With r2SCAN, we obtain for Ni$_2$Al$_3$Si (nickel aluminum silicide) [R3m, rhombohedral] a magnetic moment of 0.00 μB/atom.